Within DFT-r2SCAN, CoGe7 (P-43m, No. 215) is found to have a net magnetic moment of 0.00 μB per formula unit.

Within DFT-r2SCAN, ScZrTi (Cmcm, No. 63) is found to have a total magnetization per formula unit of 0.00 μ_B.

Within r2SCAN+U, YPa3V4WSi3O28 (P1) is found to have a magnetic moment of 0.00 μB/formula unit.

KTiSe2 (R3m) was studied in DFT-HSE06 (remark: another spin order may be lower), where its total magnetization equals 1.0 μB per formula unit.

Within PBE0, BaThO3 (Imma, No. 74) is found to have a magnetic moment per formula unit of 0.00 μB.

Within r2SCAN+U, FeGa2F9 (P-3m1, No. 164) is found to have a magnetic moment of 0.00 μB per formula unit.

Within r2SCAN+rVV10, PbZr4S7 (R-3m, No. 166) is found to have a magnetic moment of 0.00 μB/formula unit.

LaRuCrSi2 (I-4m2, No. 119) was studied in DFT-PBEsol (remark: another spin order may be lower), where its magnetic moment per formula unit equals 2.02 μB.

MnNiP (P-62m, No. 189) was studied in DFT (LDA) (remark: other calculations of this phase find no net moment), where its net moment per formula unit equals 2.08 μB.

TlBi2O4Cl (P4/mmm, No. 123) was studied in DFT-HSE06, where its net moment equals 0.00 μB/formula unit.

Within DFT-PBE, CsMn2P2 (I4/mmm, No. 139) (remark: other calculations of this phase find no net moment) is found to have a magnetic moment of 3.66 μB per formula unit.

cubic perovskite CsMgF3 was studied in DFT-r2SCAN, where its total spin moment equals 0.00 μB per formula unit.

Within DFT-PBEsol, CrTiSiC3 (P3m1, No. 156) (remark: another spin order may be lower) is found to have a total magnetic moment of 1.68 μB/formula unit.

CsF4 (I-42d, No. 122) was studied in DFT-r2SCAN, where its magnetic moment per formula unit equals 0.00 μB.

Within r2SCAN+rVV10, IrZn2Sb (P-3m1) is found to have a total magnetization per formula unit of 0.00 μ_B.

Within DFT-r2SCAN, MnNi2 (C2/m, No. 12) is found to have a total spin moment of 5.0 μB/formula unit.

Within DFT-PBEsol, Al2MnWO8 (Cmmm, No. 65) (remark: other calculations of this phase find no net moment) is found to have a total spin moment per formula unit of 3.0 μB.

Cr4GaB2C (P6_3/mmc, No. 194) was studied in DFT-PBE, where its magnetic moment per formula unit equals 0.00 μB.

CeYb(PO4)2 (C2) was studied in r2SCAN+U, where its net magnetic moment equals 0.00 μB/formula unit.

K2EuTa5O15 (Pbam, No. 55) was studied in DFT-r2SCAN, where its magnetic moment equals 6.00 μB per formula unit.

Within DFT-r2SCAN, LiSc2Os (Fm-3m, No. 225) is found to have a magnetic moment per formula unit of 0.00 μB.

LiBa2P (P63/mmc) was studied in BEEF-vdW, where its magnetic moment equals 0.5 μB/formula unit.

CaCr2(PO4)2 (P-1, No. 2) was studied in r2SCAN+U, where its total magnetic moment per formula unit equals 0.00 μB.

Within r2SCAN+rVV10, CuZn6AlSe8 (F-43m, No. 216) is found to have a total magnetic moment of 0.00 μB/formula unit.

Sc2ZrTi2N5 (C2/m, No. 12) was studied in DFT-r2SCAN, where its magnetic moment equals 0.00 μB per formula unit.

MnSnNi10 (C2/m, No. 12) was studied in SOGGA (remark: another spin order may be lower), where its magnetic moment equals 7.01 μB/formula unit.

Within DFT-r2SCAN, Ni3Al2Si4 (P-3m1, No. 164) is found to have a magnetic moment of 0.00 μB per formula unit.

Al2TeS4 (P4/mcc, No. 124) was studied in DFT-r2SCAN (remark: the magnetic order is undecided), where its net magnetic moment equals 0.70 μB/formula unit.

Within r2SCAN+SOC, MnPd2In (Fm-3m) is found to have a total magnetic moment per formula unit of 4.42 μB.

Within DFT-r2SCAN, KNaGdScS4 (P2/m, No. 10) (remark: the magnetic order is undecided) is found to have a total magnetic moment per formula unit of 7.00 μB.

Co8Ir (I4/mmm, No. 139) was studied in DFT-r2SCAN, where its total magnetic moment equals 16.03 μB per formula unit.

Within DFT-PBE, Tl2HgSnTe4 (I-42m, No. 121) is found to have a magnetic moment of 0.00 μB per formula unit.